Simulation summary

## Ba6 Sr1 in R3̄m
r²SCAN results
cohesive energy: 2.02 eV/atom
density: 3.35 g/cm³

## Ba4 N1 in P1̄
r2SCAN+rVV10 results
cohesive energy: 3.08 eV/atom
density: 3.88 g/cm³

## Cd2 I8 Np1 in C2/m
r2SCAN+rVV10 results
cohesive energy: 2.57 eV/atom
density: 5.32 g/cm³
formation energy with spin-orbit coupling: -0.808 eV/atom

## NaCl-type neptunium monoselenide
r2SCAN+rVV10 results
cohesive energy: 5.51 eV/atom
density: 10.31 g/cm³
formation energy with spin-orbit coupling: -1.601 eV/atom

## Ba1 H1 Na1 in P4/nmm
r2SCAN+rVV10 results
cohesive energy: 2.23 eV/atom
density: 2.62 g/cm³

## Rb2ScU2S6 in C2/m
r2SCAN+rVV10 results
cohesive energy: 5.17 eV/atom
density: 4.62 g/cm³
formation energy with spin-orbit coupling: -1.865 eV/atom

## Ba5 Sr7 in C2/m
r²SCAN results
cohesive energy: 1.88 eV/atom
density: 3.03 g/cm³

## MgS in F-43m
AFQMC results
cohesive energy: 3.983 eV/atom
observed: MgS (Fm-3m): cohesive energy 185 kcal/mol, or 4.01 eV per atom (298 K)

## Na3Np2TaN6 in C2/m
r²SCAN results
cohesive energy: 5.16 eV/atom
density: 8.13 g/cm³
formation energy with spin-orbit coupling: -1.136 eV/atom

## Na3UNp2N6 in C2/m
r²SCAN results
cohesive energy: 5.02 eV/atom
density: 8.03 g/cm³
formation energy with spin-orbit coupling: -1.210 eV/atom